Computed values

Q: What does r²SCAN+U give for Li2FeV(P2O7)2 in P1?
A: The spin splitting between the valence band edges is 1.61 eV and the opposite-spin conduction band edge above the CBM is 1.63 eV.

Task: estimate the r²SCAN+U result for Rb3MoF7 in Cm.
Answer: spin splitting between the valence band edges 1.81 eV and opposite-spin conduction band edge above the CBM 0.38 eV

Task: estimate the r²SCAN+rVV10 result for Y6IrBr10 in P-1.
Answer: spin splitting between the valence band edges 0.07 eV and opposite-spin conduction band edge above the CBM 0.81 eV

Task: estimate the r²SCAN+U result for Co3O2F4 in P-1.
Answer: spin splitting between the valence band edges 0.06 eV and opposite-spin conduction band edge above the CBM 0.35 eV

Q: What does r²SCAN+U give for LiCo2TeO6 in P1?
A: The spin splitting between the valence band edges is 0.09 eV and the opposite-spin conduction band edge above the CBM is 1.43 eV.

Task: estimate the r²SCAN+U result for Ag7CoF12 in P-1.
Answer: spin splitting between the valence band edges 0.06 eV and opposite-spin conduction band edge above the CBM 0.51 eV

Task: estimate the r²SCAN+U result for Li4Ni3Co3Sn2O16 in Cm.
Answer: spin splitting between the valence band edges 0.43 eV and opposite-spin conduction band edge above the CBM 0.36 eV

Q: What does r²SCAN+U give for Ca2PbCuF8 in P-1?
A: The spin splitting between the valence band edges is 0.00 eV and the opposite-spin conduction band edge above the CBM is 2.66 eV.

Task: estimate the r²SCAN+U result for Cs3UF8 in P63mc.
Answer: spin splitting between the valence band edges 0.29 eV and opposite-spin conduction band edge above the CBM 0.29 eV

Task: estimate the r²SCAN+U+rVV10 result for RbCrVI6 in P312.
Answer: spin splitting between the valence band edges 0.74 eV and opposite-spin conduction band edge above the CBM 1.87 eV

Q: What does r²SCAN+U give for RaMn2F6 in P-31m?
A: The spin splitting between the valence band edges is 3.33 eV and the opposite-spin conduction band edge above the CBM is 0.58 eV.

Q: What does r2SCAN give for CsGdP4O12 in P2_1/c?
A: The spin splitting between the valence band edges is 0.03 eV and the opposite-spin conduction band edge above the CBM is 1.08 eV.

Q: What does r²SCAN+rVV10 give for C20H12CuN2O4 in C2/c?
A: The spin splitting between the valence band edges is 0.55 eV and the opposite-spin conduction band edge above the CBM is 0.28 eV.

Q: What does r²SCAN+U+rVV10 give for RbK2MnBr6 in P21/c?
A: The spin splitting between the valence band edges is 0.24 eV and the opposite-spin conduction band edge above the CBM is 2.93 eV.

Q: What does r2SCAN give for Sr4Ce3NpN8 in R-3m?
A: The spin splitting between the valence band edges is 0.97 eV and the opposite-spin conduction band edge above the CBM is 0.06 eV.

Task: estimate the r²SCAN+U result for Ni3Se4O10Cl2 in C2/m.
Answer: spin splitting between the valence band edges 0.16 eV and opposite-spin conduction band edge above the CBM 0.09 eV

Q: What does r²SCAN+U give for K2NaUBr6 in P2_1/c?
A: The spin splitting between the valence band edges is 2.54 eV and the opposite-spin conduction band edge above the CBM is 0.22 eV.

Task: estimate the r²SCAN+U result for Cs2KMoF6 in Fm-3m.
Answer: spin splitting between the valence band edges 3.20 eV and opposite-spin conduction band edge above the CBM 0.19 eV

Task: estimate the r²SCAN+U result for Mn2Ti3Sb(PO4)6 in R3.
Answer: spin splitting between the valence band edges 0.86 eV and opposite-spin conduction band edge above the CBM 0.01 eV

Q: What does r²SCAN+U+rVV10 give for Cs2CuMnI6 in I4/mmm?
A: The spin splitting between the valence band edges is 0.03 eV and the opposite-spin conduction band edge above the CBM is 1.71 eV.

Q: What does r²SCAN+U give for CaCuF4 in Pnc2?
A: The spin splitting between the valence band edges is 0.49 eV and the opposite-spin conduction band edge above the CBM is 2.99 eV.

Q: What does r2SCAN give for Li2MgUS4 in P2/m?
A: The spin splitting between the valence band edges is 1.76 eV and the opposite-spin conduction band edge above the CBM is 0.88 eV.

Q: What does r²SCAN+rVV10 give for Cs4N2Br3 in C2/c?
A: The spin splitting between the valence band edges is 3.92 eV and the opposite-spin conduction band edge above the CBM is 0.04 eV.

Q: What does r²SCAN+U give for Bi25FeO39 in R3?
A: The spin splitting between the valence band edges is 0.03 eV and the opposite-spin conduction band edge above the CBM is 0.03 eV.